Computed values

* LuCoSn intermetallic (space group Pnma): r2SCAN net magnetic moment 0.00 μB per formula unit
* zinc platinum oxide ZnPtO3 (space group R-3): r2SCAN total spin moment per formula unit 0.00 μB